Calculated properties

Formula & Symmetry & Theory & Result \\
\hline
Cs2MgSiS4 & Fddd & HSE06 hybrid DFT & conventional cell volume (64 atoms) 2097 Å³ \\
InBrI$_{2}$ & Cm, No. 8 & HSE06+D3 & conventional cell volume (8 atoms) 357.1 Å³ \\
Zr$_{23}$RuN$_{12}$ & Pmm2, No. 25 & r2SCAN meta-GGA & conventional cell volume (Z = 1) 572.8 Å³ \\
ordered Sc$_{0.5}$In$_{0.5}$N & P3m1, No. 156 & DFT (PBEsol) & conventional cell volume (4 atoms) 59.13 Å³ \\
L12 Pt3In & Pm-3m & r2SCAN meta-GGA & conventional cell volume (Z = 1) 64.88 Å³ \\
Cu2BeSnS4 & I-4 & r²SCAN+rVV10 & conventional cell volume (16 atoms) 290.6 Å³ \\
Cu$_{3}$AlNi$_{2}$O$_{6}$ & C2/m, No. 12 & HSE03 & conventional cell volume 245.7 Å³; number of atoms in the cell 24; volume per atom 10.24 Å³ \\
Sc2YGaN4 & Pmmm & PET-OMat-S (machine-learned potential) & conventional cell volume 95.82 Å³; number of atoms in the cell 8; volume per atom 11.98 Å³ \\
Sb$_{3}$Al$_{3}$N$_{2}$As$_{4}$ & P3m1, No. 156 & MACE-MPA-0 (machine-learned potential) & conventional cell volume 276.6 Å³; number of formula units Z 1; volume per atom 23.05 Å³ \\
NiAs-type BaO & P6$_{3}$/mmc, No. 194 & DFT (PBEsol) & conventional cell volume (Z = 2) 79.46 Å³ \\
PtNi$_{4}$ & I4/m, No. 87 & MEAM (force field) & conventional cell volume (10 atoms) 117.4 Å³ \\
AlAsO$_{4}$ & I4$_{1}$md, No. 109 & r2SCAN meta-GGA & conventional cell volume 215.0 Å³; number of formula units Z 4 \\
CSi$_{5}$ & P2/m, No. 10 & GFN1-xTB (tight binding) & conventional cell volume (Z = 2) 215.4 Å³ \\
Mg$_{2}$GeSiP$_{4}$ & I$\bar{4}$, No. 82 & MACE-MPA-0 (machine-learned potential) & conventional cell volume 347.4 Å³; number of formula units Z 2 \\
VMo & Fd$\bar{3}$m, No. 227 & HSE03 & conventional cell volume 226.6 Å³; number of formula units Z 8 \\
rutile TiO$_{2}$ & - & DFT-LDA & conventional cell volume 60.63 Å³; number of atoms in the cell 6 \\
Zn$_{3}$CdS$_{4}$ & P$\bar{4}$3m, No. 215 & TPSS & conventional cell volume 171.1 Å³; number of formula units Z 1 \\
Ta$_{2}$VN$_{3}$ & P$\bar{6}$m2, No. 187 & PET-OMAD-S (machine-learned potential) & conventional cell volume (6 atoms) 59.74 Å³ \\
C$_{12}$H$_{10}$Br$_{2}$CdN$_{4}$S$_{4}$ & P2$_{1}$2$_{1}$2, No. 18 & r²SCAN+rVV10 & conventional cell volume (Z = 2) 887.7 Å³ \\
C$_{6}$H$_{4}$Te$_{4}$ & P2$_{1}$/c, No. 14 & rVV10 & conventional cell volume (Z = 4) 1033 Å³ \\
HfTa$_{3}$Se$_{8}$ & I$\bar{4}$2m, No. 121 & DFT (PBEsol) & conventional cell volume (Z = 2) 514.5 Å³ \\
Mg$_{5}$Cd$_{3}$Te$_{8}$ & P222, No. 16 & DFT (PBEsol) & conventional cell volume 539.0 Å³; number of formula units Z 1 \\
YMg6Ag2 & P4/mmm & r2SCAN meta-GGA & conventional cell volume 200.8 Å³; number of atoms in the cell 9; volume per atom 22.31 Å³ \\
ordered Ta$_{1.5}$Nb$_{2.5}$Pt & Amm2, No. 38 & MS1 & conventional cell volume 341.8 Å³; number of atoms in the cell 20 \\
NiAs-type ZrTe & P6$_{3}$/mmc, No. 194 & r²SCAN+rVV10 & conventional cell volume 95.32 Å³; number of formula units Z 2 \\
Er$_{2}$Ni$_{2}$Cd & P4/mbm, No. 127 & r2SCAN meta-GGA & conventional cell volume (Z = 2) 189.9 Å³ \\
MgPb2S2Se & P3m1 & DFT-LDA & conventional cell volume (Z = 1) 175.4 Å³; volume per atom 29.23 Å³ \\
HgBe$_{4}$S$_{5}$ & I$\bar{4}$m2, No. 119 & PET-MAD-S 1.6+D3(BJ) (machine-learned potential) & conventional cell volume (Z = 2) 321.8 Å³; volume per atom 16.09 Å³ \\
NaCr5S8 & Cm & r2SCAN meta-GGA & conventional cell volume (28 atoms) 516.0 Å³ \\
Fr$_{2}$MnF$_{5}$ & Cmc2$_{1}$, No. 36 & r²SCAN+U+rVV10 & conventional cell volume (Z = 4) 708.8 Å³ \\
Au$_{2}$Cu$_{2}$InSn & I4mm, No. 107 & DFT (PBE) & conventional cell volume 224.9 Å³; number of formula units Z 2; volume per atom 18.74 Å³ \\
ordered AlP$_{0.25}$Sb$_{0.25}$As$_{0.5}$ & Pm, No. 6 & DFT (PBEsol) & conventional cell volume (8 atoms) 189.7 Å³ \\